tungsten phosphide (W3P) (I-42m, #121) by GGA-PBE → magnetic moment 0.00 μB/formula unit